According to r2SCAN+U, CrFeCa2O5 (Pmc2_1) has a ferromagnetic stabilization energy relative to the lowest competing magnetic order of -117 meV per magnetic atom.

According to r2SCAN, InGe2NbO8 (I-4m2) has a CBM effective mass of 1.80 m0.

According to r2SCAN, AlRb2H5 (P4/mmm) has a Rb 4p electron count per atom (filled states) of 6.0, a normalized first moment of the occupied Rb 4p projected density of states about the VBM of -10.63 eV, an Al 3p electron count per atom (filled states) of 2.1, a normalized first moment of the occupied Al 3p projected density of states about the VBM of -2.64 eV, a H 1s electron count per atom (filled states) of 1.4 and a normalized first moment of the occupied H 1s projected density of states about the VBM of -2.13 eV.

According to r2SCAN, IrNiSi2 (Pmm2) has a worst-axis ρ0λ of 18.7 ×10⁻¹⁶ Ω m².

At the LDA level, InScN2 (P4/nmm) shows a calculated direct band gap of 0.474 eV.

At the r2SCAN+rVV10 level, amorphous Ge–Te–S (40 at.% Ge, 27 at.% Te and 33 at.% S) (remark: a learned potential made the glass) shows a phonon heat capacity Cv(100 K) in the harmonic approximation of 0.216 J g⁻¹ K⁻¹, a phonon heat capacity Cv(150 K) in the harmonic approximation of 0.263 J g⁻¹ K⁻¹, a phonon heat capacity Cv(200 K) in the harmonic approximation of 0.289 J g⁻¹ K⁻¹, a phonon heat capacity Cv(250 K) in the harmonic approximation of 0.304 J g⁻¹ K⁻¹, a phonon heat capacity Cv(300 K) in the harmonic approximation of 0.313 J g⁻¹ K⁻¹ and a phonon heat capacity Cv(400 K) in the harmonic approximation of 0.323 J g⁻¹ K⁻¹.

At the r2SCAN+rVV10 level, Bi2Au2Ba (I4/mmm) shows a reflectance (λ = 450 nm) of 42 %, a reflectance (λ = 550 nm) of 43 %, a reflectance (λ = 633 nm) of 54 % and a reflectance (λ = 650 nm) of 56 %.

According to HSE06, Al6GaP4As3 (R3m) ((11-20) in-plane biaxial strain of +1%) has a calculated energy band gap of 1.93 eV.